Simulation summary

Sr2Y3As3 [I4/mmm, #139]; r2SCAN+rVV10; calculated band gap Eg: 0.00 eV
NaTi2MoO6 [Cm, #8]; r2SCAN+U; formation energy: -2.70 eV per atom